First-principles data

When TlBiS₂(0001)/NaInSe₂(011̄2) is calculated with r²SCAN+rVV10 with HSE06 band edges, the valence offset (film less substrate) is 1.00 eV and the conduction offset (film less substrate) is -0.383 eV.

We ran r²SCAN+rVV10 with HSE06 band edges on CdZnTe₂(112) [zincblende (110)]/Rb₂PtS₂(011) and found that its valence offset (film less substrate) is 0.602 eV and its conduction offset (film less substrate) is -0.279 eV.

We ran r²SCAN+rVV10 with HSE06 band edges on Lu₂O₃(110)/Ba₂BiSbO₆(112̄0) and found that its valence offset (film less substrate) is -1.25 eV and its conduction offset (film less substrate) is 1.77 eV.

We ran r²SCAN+rVV10 with HSE06 band edges on SrBiO₃(011)/InGa₃N₄(010) [wurtzite (11-20)] and found that its valence offset (film less substrate) is 0.0649 eV and its conduction offset (film less substrate) is -1.03 eV.

We ran r²SCAN+rVV10 with HSE06 band edges on MgSb₂O₆(001)/BaS₃(001), coincidence cell 2 and found that its valence offset (film less substrate) is -2.16 eV and its conduction offset (film less substrate) is -1.34 eV.

We ran r²SCAN+rVV10 on P-4m2 InGaAs2(100) [zincblende (110)] on F-43m InAs(110) (remark: not checked against measurements) and found that its valence offset (film less substrate) is 0.07 eV and its conduction offset (film less substrate) is 0.28 eV.

We ran r²SCAN+rVV10 with HSE06 band edges on AlSb(110)/LaCuOSe(100) and found that its valence offset (film less substrate) is 0.787 eV and its conduction offset (film less substrate) is -0.283 eV.

When LaOF(100)/ZnSnP₂(110) is calculated with r²SCAN+rVV10 with HSE06 band edges, the valence offset (film less substrate) is -2.95 eV and the conduction offset (film less substrate) is 1.73 eV.